DFT results

crystal, space group, case, theory, CBM depth below vacuum [eV]
(0 0 1)-oriented C18H10Cl8CuF4N2S2 surface, "P-1, no. 2", "terminated by Cl (out of CCl), with H, H (out of CH), CuC (out of CuC2), C (out of CH), N and C beneath, from the bulk band edges", hybrid DFT (HSE06), 3.91